Crystal, Symmetry, Theory, Result
tetragonal MoCo₃Ga₂, P4/mmm, DFT (r2SCAN), maximum local spin magnetic moment μ_spin within a sphere 1.35 μB
Ca2Fe(BO3)2, P-1, r2SCAN+U, maximum local spin magnetic moment μ_spin within a sphere 3.45 μB
trigonal Cs₂LiVCl₆, P3̄m1, r2SCAN+U+rVV10, maximum local spin magnetic moment μ_spin within a sphere 1.74 μB
monoclinic RbCu₂F₄, C2/c, r2SCAN+U, maximum local spin magnetic moment μ_spin within a sphere 0.72 μB; stabilization energy of the best altermagnetic state over the best competing magnetic state -25 meV per magnetic atom
orthorhombic LiCuNpS₃, Cmcm, DFT (r2SCAN), maximum local spin magnetic moment μ_spin within a sphere 2.98 μB
Sr3RhAmO6, R-3c, DFT (r2SCAN), maximum local spin magnetic moment μ_spin within a sphere 5.37 μB
hexagonal Ba₃MgRh₂O₉, P6₃/mmc, DFT (r2SCAN), maximum local spin magnetic moment μ_spin within a sphere 0.80 μB; stabilization energy of the best altermagnetic state over the best competing magnetic state -32 meV per magnetic atom
MgCrRh2, Fm-3m, DFT (r2SCAN), maximum local spin magnetic moment μ_spin within a sphere 2.76 μB
monoclinic Co₂O(CO₃)₂, C2, r2SCAN+U, maximum local spin magnetic moment μ_spin within a sphere 2.73 μB; mean spin-splitting energy over the uppermost 1 eV of the occupied bands 0.025 eV; avg. spin splitting (CBM to CBM + 1 eV) 0.009 eV; stabilization energy of the best altermagnetic state over the best competing magnetic state 0.7 meV per magnetic atom
tetragonal SrFeCoGe₂, I4̄m2, DFT (r2SCAN), maximum local spin magnetic moment μ_spin within a sphere 2.56 μB
CmCl3, P63/m, DFT (r2SCAN), maximum local spin magnetic moment μ_spin within a sphere 6.77 μB
Ca2FeSbO6, P21/c, r2SCAN+U, maximum local spin magnetic moment μ_spin within a sphere 4.02 μB; stabilization energy of the best altermagnetic state over the best competing magnetic state -0.4 meV per magnetic atom
tetragonal MgCrRh₄In₂, P4/mmm, DFT (r2SCAN), maximum local spin magnetic moment μ_spin within a sphere 3.04 μB
C12H8MnN4S2, C2/c, r2SCAN+rVV10, maximum local spin magnetic moment μ_spin within a sphere 4.02 μB
YSc2Sn, Cmcm, DFT (r2SCAN), maximum local spin magnetic moment μ_spin within a sphere 0.30 μB
monoclinic CaFe₂O₂(AsO₄)₂, C2/m, r2SCAN+U, maximum local spin magnetic moment μ_spin within a sphere 3.32 μB; stabilization energy of the best altermagnetic state over the best competing magnetic state -38 meV per magnetic atom
ScTi4Te8, R-3m, r2SCAN+rVV10, maximum local spin magnetic moment μ_spin within a sphere 0.95 μB
orthorhombic La₂Fe₂In, Immm, DFT (r2SCAN), maximum local spin magnetic moment μ_spin within a sphere 2.81 μB
MnTe2O5, P42/nbc, r2SCAN+U, maximum local spin magnetic moment μ_spin within a sphere 4.38 μB; stabilization energy of the best altermagnetic state over the best competing magnetic state -2.2 meV per magnetic atom
Y4Co2Ga5, P2/m, DFT (r2SCAN), maximum local spin magnetic moment μ_spin within a sphere 1.36 μB
Ti3Mn, P4/mmm, DFT (r2SCAN), maximum local spin magnetic moment μ_spin within a sphere 0.80 μB
Rb2US3, C2/m, r2SCAN+rVV10, maximum local spin magnetic moment μ_spin within a sphere 1.97 μB
orthorhombic Sc₂HfFe, Cmcm, DFT (r2SCAN), maximum local spin magnetic moment μ_spin within a sphere 1.86 μB
triclinic Mg₂MnSbO₆, P1, r2SCAN+U, maximum local spin magnetic moment μ_spin within a sphere 3.35 μB
monoclinic PtF₅, C2/c, r2SCAN+rVV10, maximum local spin magnetic moment μ_spin within a sphere 0.34 μB; stabilization energy of the best altermagnetic state over the best competing magnetic state -3.5 meV per magnetic atom
monoclinic K₃Sc₂NpTe₆, C2/m, r2SCAN+rVV10, maximum local spin magnetic moment μ_spin within a sphere 3.82 μB
URu4B4, I41/acd, DFT (r2SCAN), maximum local spin magnetic moment μ_spin within a sphere 1.74 μB; stabilization energy of the best altermagnetic state over the best competing magnetic state -2.8 meV per magnetic atom
tetragonal TaCo₃In₂, P4/mmm, DFT (r2SCAN), maximum local spin magnetic moment μ_spin within a sphere 1.18 μB
AgH2Cl4, P-1, r2SCAN+rVV10, maximum local spin magnetic moment μ_spin within a sphere 0.37 μB
orthorhombic Mg₃TiAu₄, Pmmm, DFT (r2SCAN), maximum local spin magnetic moment μ_spin within a sphere 0.81 μB
weberite Na₂MnGaF₇, -, r2SCAN+U, maximum local spin magnetic moment μ_spin within a sphere 4.22 μB; mean spin-splitting energy over the uppermost 1 eV of the occupied bands 0.005 eV; avg. spin splitting (CBM to CBM + 1 eV) 0.003 eV; stabilization energy of the best altermagnetic state over the best competing magnetic state -0.1 meV per magnetic atom
orthorhombic Ni₃MoO₄(TeO₃)₂, P2₁2₁2₁, r2SCAN+U, maximum local spin magnetic moment μ_spin within a sphere 1.69 μB; mean spin-splitting energy over the uppermost 1 eV of the occupied bands 0.004 eV; avg. spin splitting (CBM to CBM + 1 eV) 0.003 eV; stabilization energy of the best altermagnetic state over the best competing magnetic state 0.5 meV per magnetic atom